When a (100)-oriented surface of BaMnIrAs2 (I-4m2, No. 119) (3.9-Å-thick slab) is calculated with r2SCAN meta-GGA (remark: not the ground state), the net magnetic moment is 0.89 μB per atom.

When Mn5Fe2Pd7 (P4/mmm, No. 123) (same cell size and shape as Mn5Fe2Ni7) is calculated with HSE06 hybrid DFT, the net magnetic moment is 2.18 μB per atom.